When Na₂Cr₂PuS₆ [C2/m] is calculated with DFT-r2SCAN, the E_form is -1.41 eV/atom.

When Au3AsSe3 [R3c] is calculated with SevenNet-l3i5 (machine-learned potential), the E_form is -0.06 eV/atom.

When BiSbO4 [Cm] is calculated with RPA@r2SCAN, the E_form is -1.37 eV/atom.

We ran DFT-r2SCAN on CoZnGa4 [Ibam] and found that its E_form is -0.05 eV/atom.

When BaPbTiSe4 [P21/m] is calculated with DFT-PBEsol, the E_form is -1.17 eV/atom.

When GaPS2TeSe [P1] is calculated with DFT (LDA), the E_form is -0.29 eV/atom.

We ran r2SCAN+rVV10 on Mg₃MnTe₄ [P3̄m1] and found that its E_form is -0.88 eV/atom.

When ordered TaPTe₀.₇₅Se₀.₂₅ [C2] is calculated with DFT-HSE06, the E_form is -0.58 eV/atom.

When Sc₄SbTe₂S₂ [C2/m] is calculated with DFT-r2SCAN, the E_form is -1.66 eV/atom.

When La₂Co₅Zn₅ [Pmmm] is calculated with DFT-r2SCAN, the E_form is -0.12 eV/atom.

When Cs₃La₂TbS₆ [C2/m] is calculated with r2SCAN+rVV10, the E_form is -2.18 eV/atom.

We ran r2SCAN+U on CaLaCrVO6 [Pc] and found that its E_form is -3.06 eV/atom.

We ran SevenNet-0+D3(BJ) (machine-learned potential) on ordered PbZr₀.₅Ti₀.₅O₃ [P4/mmm] and found that its E_form is -2.41 eV/atom.

We ran DFT-r2SCAN on SrMnAl₁₁ [C2/m] and found that its E_form is -0.13 eV/atom.

When AgSn [Amm2] is calculated with DFT-PBEsol, the E_form is 0.05 eV/atom.

We ran PET-MAD-S 1.6 (machine-learned potential) on MoSn2S4Se2 [P-3m1] (remark: doubtful: it includes the strain energy of another functional's geometry) and found that its E_form is -0.44 eV/atom.

We ran r2SCAN+SOC on Ta₂Mo₅ [C2/m] (remark: doubtful: it includes the strain energy of another functional's geometry) and found that its E_form is -0.15 eV/atom.

We ran SG4 on ordered Hg₀.₇₅Zn₀.₂₅S₀.₂₅Te₀.₇₅ [R3m] and found that its E_form is -0.15 eV/atom.

When CaMg₂P₂ [P3̄m1] is calculated with DFT (LDA), the E_form is -1.02 eV/atom.

When CoZn [C2221] is calculated with DFT-r2SCAN, the E_form is -0.03 eV/atom.

We ran DFT-r2SCAN on SrYCuSe₂S [Cmcm] and found that its E_form is -1.86 eV/atom.

When Ti2Pt2NiCuAl2 [P-4m2] is calculated with MACE-MPA-0 (machine-learned potential), the E_form is -0.76 eV/atom.

When Pd₆CuZn₃ [P2₁/m] is calculated with DFT-r2SCAN, the E_form is -0.42 eV/atom.

When K₂PdSe₁₀ [Pbam] is calculated with BEEF-vdW, the E_form is -0.40 eV/atom.